Sc2Te (I4/mmm), -1.5% biaxial strain parallel to (001)
functional: HSE
electronic density of states near the Fermi level (within about 0.2 eV): 0.691 states/eV per atom
energy relative to the unstrained structure: 4.592 meV/atom
avg. in-plane stress (+ = tension): -2.354 GPa